Calculations on HfNiGa2 (I4mm) with r²SCAN yield a K_0 of 150 GPa.